Computed values

crystal  symmetry  method  remark  result
RhPtAg<sub>2</sub>Cd<sub>4</sub>  P4/mmm  r2SCAN  -  cell volume V (8 atoms) 140.1 Å³
CdZnAl4O8  R3m  r²SCAN+rVV10  -  cell volume V (hexagonal axes) 420.5 Å³; number of atoms in the cell 42
Cu<sub>2</sub>ZnHfTe<sub>4</sub>  I-42m  r²SCAN+D4  -  cell volume V 452.0 Å³; number of formula units Z 2
PbSO<sub>3</sub> (lead sulfite)  Pnma  PBEsol  -  unit cell volume 291.1 Å³; number of atoms in the cell 20
CuAl<sub>7</sub>  Cmmm  r2SCAN  -  volume of the unit cell (Z = 2) 245.2 Å³
Cd<sub>3</sub>CS  Pmmm  MACE-MPA-0 (machine-learned potential)  doubtful: it relaxed to a cell whose proportions differ from the given one's by over 8%  unit-cell volume 103.4 Å³; number of formula units Z 1
lapieite (CuNiSbS<sub>3</sub>)  -  PET-OMat-S (machine-learned potential)  -  unit cell volume 454.4 Å³; number of formula units Z 4
Ga<sub>2</sub>AlN<sub>3</sub>  P3m1  r2SCAN  -  unit cell volume 66.58 Å³; number of atoms in the cell 6
Ni<sub>2</sub>O<sub>3</sub> (nickel(III) oxide)  R-3c  PBE  -  unit-cell volume (hexagonal axes, Z = 6) 274.2 Å³; volume per atom 9.140 Å³
PbCd<sub>4</sub>Se<sub>5</sub>  I-4  r2SCAN  -  unit cell volume 617.0 Å³; number of formula units Z 2; volume per atom 30.85 Å³
F (fluorine)  C2/m  r²SCAN+D3(BJ)  doubtful  volume of the unit cell (4 atoms) 56.93 Å³
GeSi3  P3m1  PBEsol  -  unit cell volume 82.47 Å³; number of formula units Z 1
Zn<sub>2</sub>NiPtS<sub>4</sub>  P4<sub>2</sub>nm  r²SCAN+rVV10  -  volume of the conventional unit cell 593.0 Å³; number of atoms in the cell 32
AlInS<sub>2</sub>  R-3m  r2SCAN  -  unit cell volume (hexagonal axes) 245.3 Å³; number of formula units Z 3
MgZr2Sn  I4/mmm  MACE-MPA-0 (machine-learned potential)  -  unit cell volume (Z = 2) 173.4 Å³
YHfZr<sub>2</sub>  P4/mmm  HISS+SOC  -  volume of the unit cell (4 atoms) 101.9 Å³
CrTiNbN<sub>3</sub>  P3m1  SevenNet-0 (machine-learned potential)  -  unit-cell volume 59.29 Å³; number of formula units Z 1
Cl2N2NbW  Cm  PBE+D3(BJ)  -  cell volume V 180.9 Å³; number of formula units Z 2
SnTe  P3m1  rev-vdW-DF2  -  unit cell volume 70.70 Å³; number of formula units Z 1; volume per atom 35.35 Å³
Hf2CS  R3m  r2SCAN  -  unit cell volume (hexagonal axes) 178.1 Å³; number of formula units Z 3; volume per atom 14.84 Å³
IrSiSe  P21/c  r2SCAN  -  unit-cell volume 205.3 Å³; number of formula units Z 4
NaHS (sodium hydrosulfide)  P2<sub>1</sub>/m  PET-OMAD-S+D3(BJ) (machine-learned potential)  -  cell volume V (6 atoms) 92.72 Å³
HfTa<sub>2</sub>Mo<sub>2</sub>C<sub>5</sub>  C2/m  MACE-MPA-0 (machine-learned potential)  -  unit cell volume (20 atoms) 223.6 Å³
Sr2RuBiO6  Fm-3m  PET-OMat-S (machine-learned potential)  not the ground state  unit cell volume 599.7 Å³; number of formula units Z 4
LaCaNi4In2  P-6m2  HSE06  -  volume of the unit cell 158.3 Å³; number of formula units Z 1; volume per atom 19.78 Å³
LaTe3  Cmcm  SCAN  -  unit cell volume (Z = 4) 526.1 Å³
GaAl4As4Sb  I-4m2  GFN1-xTB (tight binding)  -  conventional cell volume 457.2 Å³; number of atoms in the cell 20
Sr2Ca4Bi3O2  I4/mmm  r²SCAN+rVV10  -  volume of the conventional unit cell 597.1 Å³; number of formula units Z 2; volume per atom 27.14 Å³
Sr<sub>2</sub>MgZn  P4/mmm  r2SCAN  -  cell volume 131.7 Å³; number of atoms in the cell 4; volume per atom 32.93 Å³
ZrOSe  P4/nmm  r2SCAN  -  volume of the conventional unit cell 90.12 Å³; number of atoms in the cell 6
V<sub>4</sub>RuNi<sub>2</sub>Ge<sub>8</sub>  P-4m2  PBE  -  unit cell volume (Z = 1) 223.7 Å³
Sr<sub>2</sub>TaNbO<sub>6</sub>  Fm-3m  LDA  -  conventional cell volume (40 atoms) 515.3 Å³